Calculated properties

When orthorhombic CrMnMg14O16 (No. 47) is calculated with r²SCAN+U, the net magnetic moment μ is 0.0 Bohr magnetons per atom.

We ran r²SCAN+rVV10 on monoclinic Ga2PdBa8 (No. 12) and found that its net magnetic moment μ is 0.0 Bohr magnetons per atom.

We ran rev-vdW-DF2+U on rhombohedral NiZnO2 (No. 160) (spiral order, spins rotating in 90° steps) and found that its net magnetic moment μ is 0.0 Bohr magnetons per atom.

We ran PBEsol on tetragonal CoCrTa2 (No. 139) and found that its net magnetic moment μ is 0.3 Bohr magnetons per atom.

When cubic V2Sm2O7 (No. 227) is calculated with r²SCAN+U (remark: 4f moments left out), the net magnetic moment μ is 0.2 Bohr magnetons per atom.

When rhombohedral VMnF6 (No. 148) is calculated with MVS, the net magnetic moment μ is 0.8 Bohr magnetons per atom.

When Eu2BiNbO6 (C2/m) is calculated with r²SCAN, the net magnetic moment μ is 1.4 Bohr magnetons per atom.

When hexagonal Hg2K (No. 191) is calculated with r²SCAN, the net magnetic moment μ is 0.0 Bohr magnetons per atom.

We ran r²SCAN on cubic Fe17Mn12 (No. 217) and found that its net magnetic moment μ is 1.6 Bohr magnetons per atom.

When orthorhombic Ga2RhLa (No. 65) is calculated with r²SCAN, the net magnetic moment μ is 0.0 Bohr magnetons per atom.

When orthorhombic Ag3SbS4 (No. 31) is calculated with r²SCAN, the net magnetic moment μ is 0.0 Bohr magnetons per atom.

When rhombohedral Al54PN53 (No. 146) is calculated with r²SCAN, the net magnetic moment μ is 0.0 Bohr magnetons per atom.